Computed values

| Formula | Symmetry | Theory | Result |
|---|---|---|---|
| NiRuZnGe | Pmmm, no. 47 | r²SCAN | energy above the hull (EAH) 72 meV/atom; energy of cohesion 4.27 eV atom⁻¹; electronic DOS g(E<sub>F</sub>) 0.39 per eV per atom; bare Sommerfeld coefficient 3.68 mJ/(mol K²); density ρ 9.73 g/cm³ |
| BaCuSn<sub>2</sub> | Cmcm, no. 63 | r²SCAN | energy above the hull (EAH) 25 meV/atom; energy of cohesion 3.61 eV atom⁻¹; electronic DOS g(E<sub>F</sub>) 0.44 per eV per atom; bare Sommerfeld coefficient 4.16 mJ/(mol K²); density ρ 6.64 g/cm³; formation energy with SOC -0.498 eV atom⁻¹ |
| Y<sub>3</sub>Ni<sub>19</sub>B<sub>10</sub> | C2/m, no. 12 | r²SCAN | energy above the hull (EAH) 13 meV/atom; energy of cohesion 5.51 eV atom⁻¹; electronic DOS g(E<sub>F</sub>) 0.51 per eV per atom; bare Sommerfeld coefficient 38.7 mJ/(mol K²); density ρ 7.63 g/cm³ |
| Sc<sub>3</sub>AgO | Cmcm, no. 63 | r²SCAN | energy above the hull (EAH) 72 meV/atom; energy of cohesion 4.96 eV atom⁻¹; electronic DOS g(E<sub>F</sub>) 0.82 per eV per atom; bare Sommerfeld coefficient 9.70 mJ/(mol K²); density ρ 4.99 g/cm³ |
| ScMn<sub>6</sub>Sn<sub>4</sub>Ge<sub>2</sub> | Amm2, no. 38 | r²SCAN | energy above the hull (EAH) 58 meV/atom; energy of cohesion 3.57 eV atom⁻¹; electronic DOS g(E<sub>F</sub>) 0.42 per eV per atom; bare Sommerfeld coefficient 12.9 mJ/(mol K²); density ρ 7.19 g/cm³; formation energy with SOC -0.166 eV atom⁻¹ |
| CrTi<sub>2</sub>S<sub>4</sub> | C2/m, no. 12 | r²SCAN | energy above the hull (EAH) 3 meV/atom; energy of cohesion 4.97 eV atom⁻¹; electronic DOS g(E<sub>F</sub>) 0.31 per eV per atom; bare Sommerfeld coefficient 5.11 mJ/(mol K²); density ρ 3.85 g/cm³ |
| Sc<sub>3</sub>Cu<sub>2</sub>Zn<sub>9</sub> | Immm, no. 71 | r²SCAN | energy above the hull (EAH) 29 meV/atom; energy of cohesion 2.66 eV atom⁻¹; electronic DOS g(E<sub>F</sub>) 0.49 per eV per atom; bare Sommerfeld coefficient 16.2 mJ/(mol K²); density ρ 6.48 g/cm³ |
| NbFeRhZn | F-43m | r²SCAN | energy above the hull (EAH) 103 meV/atom; energy of cohesion 4.75 eV atom⁻¹; electronic DOS g(E<sub>F</sub>) 0.54 per eV per atom; bare Sommerfeld coefficient 5.12 mJ/(mol K²); density ρ 9.35 g/cm³ |
| MnPd3Ga | C2/c | r²SCAN | energy above the hull (EAH) 54 meV/atom; energy of cohesion 4.22 eV atom⁻¹; electronic DOS g(E<sub>F</sub>) 0.33 per eV per atom; bare Sommerfeld coefficient 3.95 mJ/(mol K²); density ρ 10.04 g/cm³ |
| NiAu3Zn | Cmcm | r²SCAN | energy above the hull (EAH) 39 meV/atom; energy of cohesion 3.36 eV atom⁻¹; electronic DOS g(E<sub>F</sub>) 0.43 per eV per atom; bare Sommerfeld coefficient 5.00 mJ/(mol K²); density ρ 15.57 g/cm³; formation energy with SOC -0.092 eV atom⁻¹ |
| Hf<sub>3</sub>Mn<sub>2</sub>Si<sub>3</sub> | Cmcm, no. 63 | r²SCAN | energy above the hull (EAH) 43 meV/atom; energy of cohesion 5.66 eV atom⁻¹; electronic DOS g(E<sub>F</sub>) 0.54 per eV per atom; bare Sommerfeld coefficient 10.16 mJ/(mol K²); density ρ 9.48 g/cm³; formation energy with SOC -0.715 eV atom⁻¹ |
| Sr<sub>2</sub>MgNi<sub>4</sub>Sn<sub>3</sub> | P-4m2, no. 115 | r²SCAN | energy above the hull (EAH) 77 meV/atom; energy of cohesion 3.71 eV atom⁻¹; electronic DOS g(E<sub>F</sub>) 0.65 per eV per atom; bare Sommerfeld coefficient 15.4 mJ/(mol K²); density ρ 6.38 g/cm³; formation energy with SOC -0.345 eV atom⁻¹ |
| YPt<sub>4</sub>ZnAl<sub>2</sub> | R-3m, no. 166 | r²SCAN | energy above the hull (EAH) 67 meV/atom; energy of cohesion 5.47 eV atom⁻¹; electronic DOS g(E<sub>F</sub>) 0.31 per eV per atom; bare Sommerfeld coefficient 5.76 mJ/(mol K²); density ρ 12.25 g/cm³; formation energy with SOC -1.002 eV atom⁻¹ |
| YPdSb | P6<sub>3</sub>mc, no. 186 | r²SCAN | energy above the hull (EAH) 56 meV/atom; energy of cohesion 4.78 eV atom⁻¹; electronic DOS g(E<sub>F</sub>) 0.07 per eV per atom; bare Sommerfeld coefficient 0.51 mJ/(mol K²); density ρ 7.80 g/cm³; formation energy with SOC -1.185 eV atom⁻¹ |
| MnSnVSe<sub>3</sub> | Cmcm, no. 63 | r²SCAN | energy above the hull (EAH) 156 meV/atom; energy of cohesion 3.79 eV atom⁻¹; electronic DOS g(E<sub>F</sub>) 0.38 per eV per atom; bare Sommerfeld coefficient 5.28 mJ/(mol K²); density ρ 5.52 g/cm³; formation energy with SOC -0.664 eV atom⁻¹ |
| Ti6CuSe2 | P-62m | r²SCAN | energy above the hull (EAH) 26 meV/atom; energy of cohesion 4.75 eV atom⁻¹; electronic DOS g(E<sub>F</sub>) 0.54 per eV per atom; bare Sommerfeld coefficient 11.52 mJ/(mol K²); density ρ 5.96 g/cm³ |